orthorhombic PF₃ in Pnma, element: P; BSE on r2SCAN; BSE depth of the lowest-energy P K-edge XAS peak below the CBM 7.5 eV; linear dichroism at the P 1s absorption edge 1.52 Mb